| crystal | space group | system | functional | result |
|---|---|---|---|---|
| NbSb2 | Immm | - | DFT-r2SCAN | near-Fermi-level density of states (DOS, window half-width ≈ 0.2 eV) 0.880 states/eV per atom |
| PON | I212121 | at 600 K | DFT-r2SCAN | lattice thermal conductivity κ_L 24 W/(m·K); isotopically pure lattice thermal conductivity 24 W/(m·K); lattice thermal conductivity including grain-boundary scattering (100 nm grains) 18 W/(m·K); thermal diffusivity due to phonons 9.1 mm²/s; constant-volume heat capacity 2.70 MJ/(m³ K); anharmonic linewidth/frequency (heat-capacity-weighted, %) 1.5 |